Cs12 Cu5 O24 V6 (space group P-1) / r2SCAN+U / bulk modulus B_0: 23 GPa
RbBe2MoF8 (space group R-3) / hybrid DFT (HSE06) / theoretical band-gap energy: 4.63 eV
Pb1 S2 Sn1 (space group R3m), Br_S center (6-fold site), substituted fraction x = 1/14 / r2SCAN+rVV10 / energy of substitution: 0.44 eV
Mg1 P1 Te3 (space group R-3) / r2SCAN+rVV10 / bulk modulus B_0: 24 GPa